formula & symmetry & case & functional & result \\
\hline
SrAu3Sn2 & C2/m & - & DFT-r2SCAN & mean Sr Bader volume 18.8 Å3; mean Au Bader volume 24.6 Å3; mean Sn Bader volume 23.1 Å3 \\
Cu2Ga2Te3Se & C2 & (110) surface, ending in Te over Ga, from the bulk band edges & DFT-HSE06 & surface ionization energy 5.21 eV \\